Computed values

DFT (r2SCAN) gives Sm2Mn2Fe15 (R-3m) (remark: 4f moments left out) a d ln μ/d ln V of the magnetic moment μ of 0.60 and a B of 126 GPa.